PrFe4P12 (space group Im-3) by vdW-DF-cx (remark: 4f moments left out) -> net magnetic moment 0.00 μB per formula unit
Ni₃AuAg₂ (space group P3̄m1, No. 164) by GGA-PBE (remark: another spin order may be lower) -> total magnetic moment 0.58 μB/formula unit
Rh₂WO₆ (space group P4₂/mnm, No. 136) by r²SCAN+U -> magnetic moment 0.00 μB per formula unit
SrFeCO₂ (space group P4/mmm, No. 123) by GGA-PBEsol (remark: another spin order may be lower) -> net magnetic moment 1.73 μB/formula unit